First-principles data

| Formula | Space group | System | Theory | Remark | Result | experimental value |
|---|---|---|---|---|---|---|
| Cs₂Sn₂O₃ | No. 4 | - | r²SCAN+rVV10 | - | formation energy -1.60 eV/atom | - |
| strontium germanate | No. 194 | - | DD-r²SCANH with spin-orbit coupling | - | difference between the lowest direct and fundamental band gaps (E_dir − E_g) in DD-r2SCANH 0.00 eV | - |
| KI5O13 | C2 | - | PBEsol | - | formation energy -0.47 eV/atom | - |
| NaPdH₃ | No. 221 | - | r2SCAN | - | theoretical energy band gap 0.00 eV | - |
| ZnCo₃S₄ | No. 121 | - | r2SCAN | - | theoretical min. direct gap 1.01 eV | - |
| TiNbO₄ | No. 65 | - | r2SCAN | - | theoretical density 5.08 g/cm^3; signed distance to the hull of all other phases (positive above) 20 meV/atom; cohesion energy 6.79 eV/atom; density of states at the Fermi level 0.36 per eV per atom | - |
| layered perovskite Sr2MoO4 | I4/mmm | j: 0.26, double counting: following, kelvin: 600 | PBEsol+DMFT at 600 K with J = 0.26 eV | - | magnetic-ion PDOS normalized to the total DOS at the poorer DMFT gap edge (0 when the gap is absent or determined by a wide band) 0.0 % | - |
| BaCaTm₂O₅ | No. 63 | - | PBE | 4f moments left out | total magnetic moment per atom 0.00 μ_B/atom | - |
| KSbO₂ | No. 15 | - | a calculation of effective masses (r²SCAN on HSE06's structure, without spin-orbit coupling) | - | magnitude of the exchange splitting of the valence band edge 0.00 eV | - |
| La2Cd17 | R-3m | - | a learned potential, quasi-harmonic to first order, on a structure that the potential relaxed and DFT didn't | - | direction-averaged linear CTE at 300 K (MLIP) 20.2 ppm/°C; average Grüneisen parameter at 300 K from a machine-learning potential 2.23; MLIP-predicted isochoric thermal pressure coefficient at 300 K 4.07 MPa/K; linear thermal expansion coefficient along the a axis at 300 K from a machine-learning potential 21.0 ppm/°C; b-axis CTE at 300 K (ML potential) 21.0 ppm/°C; linear thermal expansion coefficient α_c at 300 K calculated with a machine learning interatomic potential 18.5 ppm/°C | - |
| TiN/HfO₂ (2.1 nm)/SiO₂ (0.4 nm) gate stack with 2 Al and 1 Zr in the cap plane, 3 vacancies in the oxygen plane and 4 vacancies in the contact plane | - | - | Tsu-Esaki tunnelling with the PBEsol/HSE06 barrier and PBEsol band mass | - | log₁₀(J_gate) -11.0 A/cm² | - |
| Na2La2V3O10 | I4/mmm | - | r²SCAN+U | - | total magnetic moment per atom 0.00 μ_B/atom | - |
| sphalerite-type cadmium telluride | - | at a pressure of 2 GPa | PBE0 | - | theoretical energy band gap 2.26 eV | CdTe (F-43m) at ambient pressure: band gap 1.56 eV (0 K) |
| cupric chloride | No. 58 | - | r²SCAN+rVV10 | - | elastic shear modulus 15 GPa; Young's modulus (Y) 38 GPa | - |
| Na2MgSi | P63/mmc | - | r2SCAN | - | theoretical energy band gap 0.22 eV | - |
| Pa₂NiSbP | No. 194 | - | r2SCAN | - | theoretical density 10.46 g/cm^3; cohesion energy 5.54 eV/atom; density of states at the Fermi level 0.816 per eV per atom | - |
| zinc-blende aluminum antimonide | - | strained +5.4% in shear between [001] and [110] | PBEsol | doubtful | electron effective mass m* 0.16 mₑ | unstrained AlSb (F-43m): electron mass 0.3 m_e (optical) |
| CuAlSi2As4 | I-4 | gap: HSE06, wavelength: 589, thickness: 500 | r²SCAN with independent particles and HSE06's gap, where absorption reaches 1 per μm | - | absorption onset (α = 1 μm⁻¹) 1.87 eV | - |
| antifluorite rubidium selenide | - | under biaxial strain of +1.5% in the (001) plane, other dimensions fixed | HSE06@PBE | - | theoretical energy band gap 2.57 eV | - |
| KNaHg2Cl6 | Pmn21 | - | r²SCAN+rVV10 | - | theoretical density 4.31 g/cm^3; cohesion energy 2.53 eV/atom | - |
| Sc2AlN3 | I4/mmm | - | PBE | - | C33 370.6 GPa; C44 177.3 GPa; Hill-averaged Poisson ratio 0.195; polycrystalline longitudinal sound velocity 9.957 km/s; transverse wave speed c_T in a polycrystalline solid 6.127 km/s; θ_D^el 914.2 K | - |
| MgCu2Au5 | P4/mmm | - | r2SCAN | - | formation energy -0.23 eV/atom | - |
| CdZnMnTe₃ | No. 44 | - | r2SCAN | - | total magnetic moment per atom 0.00 μ_B/atom | - |
| ordered KCd₀.₅Zn₀.₅Sb | No. 51 | - | r²SCAN+rVV10 | - | total magnetic moment per atom 0.00 μ_B/atom | - |
| Nb₂Zr₂CN | No. 99 | - | PET-MAD-S 1.6 (machine-learned potential) | - | bulk modulus K 164 GPa | - |
| aluminium oxyhydroxide | No. 160 | - | r2SCAN | - | theoretical density 3.16 g/cm^3; signed distance to the hull of all other phases (positive above) 22 meV/atom; cohesion energy 5.38 eV/atom | AlO(OH) (diaspore, Pnma): density 3.44 g/cm³ (298 K) |
| Ge₂BiGa₃Se₈ | No. 21 | - | PBE | - | theoretical energy band gap 0.00 eV | - |
| CsSbO2 | C2/c | - | a calculation of effective masses (r²SCAN on HSE06's structure, without spin-orbit coupling) | - | magnitude of the exchange splitting of the valence band edge 0.00 eV | - |
| Rb₃TaS₄ | No. 62 | - | r²SCAN+rVV10 | - | theoretical density 3.73 g/cm^3; signed distance to the hull of all other phases (positive above) -209 meV/atom; cohesion energy 4.39 eV/atom | - |
| Pb₂BiO₄Cl | No. 99 | - | HSE06+D3 | - | mean atomic volume 16.1 A^3/atom | - |
| CsRb2(BH4)3 | Imm2 | - | PBE0 | - | theoretical energy band gap 7.59 eV | - |
| ordered Rb₀.₈Li₀.₂Cl | No. 10 | - | r²SCAN+rVV10 | - | total magnetic moment per atom 0.00 μ_B/atom | - |